Calculated properties

| Compound | Space group | System | Theory | Lowest static mode wavenumber in the superlattice at room temperature from SCPH using an r2SCAN-corrected machine-learned force field [cm^-1] | Lowest cell-doubling ω_static (SCPH, 300 K, r2SCAN-corrected MLP) [cm^-1] | Static frequency of the lowest Γ-point optical phonon at room temperature from SCPH with an r2SCAN-corrected potential [cm^-1] | Anharmonicity measure σ including zero-point motion at room temperature from SCPH with an r2SCAN-corrected potential | SCPH phonon free energy at room temperature using a machine-learned potential corrected to r2SCAN [meV/atom] | S_vib (300 K, SCPH, r2SCAN-corrected MLIP) [J/(mol K)] |
|---|---|---|---|---|---|---|---|---|---|
| intermetallic BaPb | Cmcm, #63 | temperature: 300 | self-consistent phonons (a learned potential corrected by r2SCAN, on DFT's structure as the potential relaxed it when warm) | 14 | 20 | 41 | 0.24 | -91.8 | 109.6 |
| Ba₃AsP₂ | P-62m, #189 | temperature: 300 | self-consistent phonons (a learned potential corrected by r2SCAN, on DFT's structure as the potential relaxed it when warm) | 26 | 40 | 62 | 0.23 | -46.3 | 244.8 |